According to DFT (PBEsol), rock-salt titanium nitride (Fm-3m, #225) has a unit-cell volume of 74.31 Å³ and a number of atoms in the cell of 8. According to DFT (r2SCAN), tetragonal Co4GeMn2W (I4_1/amd, #141) has a cell volume of 391.4 Å³ and a number of formula units Z of 4.